Simulation summary

compound; space group; measured; theory; calculated band-gap energy [eV]
chalcopyrite copper gallium telluride; I-42d, no. 122; band gap = 1.23 eV (chalcopyrite); HSE06, corrected for spin-orbit coupling; 1.09